Simulation summary

C2HO2NS2 (space group No. 14)
functional: rev-vdW-DF2
density: 1.98 g/cm³

BiCsO3 (space group No. 148)
functional: DFT (r2SCAN)
density: 6.40 g/cm³
energy above competing phases: -43 meV/atom
cohesive energy: 3.54 eV/atom

AlCrF6 (space group No. 225)
functional: DFT-PBE
density: 3.06 g/cm³
energy above competing phases: 21 meV/atom
cohesive energy: 4.88 eV/atom

GeI2La2 (space group No. 164)
functional: r²SCAN+D4
density: 5.24 g/cm³
energy above competing phases: -19 meV/atom

FOV (space group No. 65)
functional: r²SCAN+rVV10
density: 4.42 g/cm³
energy above competing phases: 82 meV/atom
cohesive energy: 5.81 eV/atom
measured: FOV (rutile, P42/mnm): density 4.41 g/cm³ (X-ray density, X-ray cell)

Co2O5Sr2 (space group No. 5)
functional: r²SCAN+U
density: 5.08 g/cm³
energy above competing phases: 79 meV/atom

AgAlCl5 (space group No. 12)
functional: r²SCAN+rVV10
density: 2.53 g/cm³
energy above competing phases: 42 meV/atom
cohesive energy: 3.18 eV/atom

K2PdSe2 (space group Immm)
functional: DFT-PBE
density: 4.06 g/cm³
energy above competing phases: -36 meV/atom
cohesive energy: 3.05 eV/atom

K4O3Rb2 (space group No. 71)
functional: DFT (r2SCAN)
density: 3.02 g/cm³
energy above competing phases: 11 meV/atom
cohesive energy: 2.61 eV/atom

Br4Hg2O5Sb4 (space group No. 14)
functional: DFT (r2SCAN)
density: 5.49 g/cm³
energy above competing phases: 16 meV/atom
cohesive energy: 3.10 eV/atom

IrLa2NiSi2 (space group No. 44)
functional: r²SCAN+rVV10
density: 7.75 g/cm³
energy above competing phases: 42 meV/atom
cohesive energy: 5.96 eV/atom
states at Fermi level: 0.71 per eV per atom

NaO2 (space group Pnnm)
functional: DFT (r2SCAN)
density: 2.31 g/cm³
cohesive energy: 3.11 eV/atom
measured: density 2.25 g/cm³ (marcasite type (III), below -77 C)

CaAlTaO5 (space group C2/c)
functional: DFT (r2SCAN)
density: 5.41 g/cm³
cohesive energy: 6.80 eV/atom

O13Sc2Zr5 (space group No. 1)
functional: DFT-PBE
density: 5.38 g/cm³
energy above competing phases: 44 meV/atom
cohesive energy: 7.40 eV/atom
measured: O13Sc2Zr5 (R-3): density 5420 kg/m³

BiSc3 (space group No. 221)
functional: DFT-PBE
density: 5.95 g/cm³
energy above competing phases: 99 meV/atom
cohesive energy: 4.04 eV/atom
states at Fermi level: 1.19 per eV per atom

TiMnH4 (space group P4/mmm)
functional: DFT (r2SCAN)
density: 4.30 g/cm³
energy above competing phases: 6 meV/atom
cohesive energy: 3.16 eV/atom
states at Fermi level: 0.23 per eV per atom

Ca3Zn2 (space group No. 127)
functional: DFT (r2SCAN)
density: 2.91 g/cm³
energy above competing phases: 3 meV/atom
cohesive energy: 2.04 eV/atom
states at Fermi level: 0.71 per eV per atom

BFe4Ir4 (space group No. 123)
functional: DFT (r2SCAN)
density: 14.53 g/cm³
energy above competing phases: 124 meV/atom
cohesive energy: 6.02 eV/atom
states at Fermi level: 0.48 per eV per atom

SrAg2Ge2 (space group I4/mmm)
functional: DFT (r2SCAN)
density: 6.93 g/cm³
energy above competing phases: -20 meV/atom
cohesive energy: 3.42 eV/atom
states at Fermi level: 0.29 per eV per atom

AlH4Th2 (space group No. 140)
functional: r²SCAN+rVV10
density: 8.73 g/cm³
energy above competing phases: 39 meV/atom
cohesive energy: 4.21 eV/atom
states at Fermi level: 0.21 per eV per atom

Ba2O6PoTi (space group No. 225)
functional: DFT (r2SCAN)
density: 7.05 g/cm³
cohesive energy: 5.46 eV/atom

BeF6MgNa2 (space group No. 225)
functional: DFT-PBE
density: 3.03 g/cm³
energy above competing phases: 139 meV/atom
cohesive energy: 4.46 eV/atom

LuIrS3 (space group Pnma)
functional: r²SCAN+rVV10
density: 8.74 g/cm³
energy above competing phases: 71 meV/atom
cohesive energy: 5.64 eV/atom

CuTi3 (space group No. 223)
functional: DFT-PBE
density: 5.51 g/cm³
energy above competing phases: 29 meV/atom
cohesive energy: 4.91 eV/atom
states at Fermi level: 1.27 per eV per atom